Computed values

## m-hafnium dioxide, nearest-neighbor S_O–Sn_Hf pair
hybrid DFT (HSE06) results
remark: S_O–Sn_Hf(+8) has rearranged away from the named sites; the host may rearrange around S_O–Sn_Hf(+8); S_O–Sn_Hf(+8) may not be converged; S_O(+8) may not be converged; a level of S_O–Sn_Hf may be missing
binding energy (positive if they attract) (S_O(+8) + Sn_Hf(0) → S_O–Sn_Hf(+8)): 0.05 eV

## 4H-carborundum, nearest-neighbor As_Si–S_C pair
hybrid DFT (HSE06) results
binding energy (positive if they attract) (As_Si(+1) + S_C(+2) → As_Si–S_C(+3)): -1.51 eV
binding energy (positive if they attract) (As_Si(+1) + S_C(+1) → As_Si–S_C(+2)): -0.30 eV
binding energy (positive if they attract) (As_Si(+1) + S_C(0) → As_Si–S_C(+1)): 1.03 eV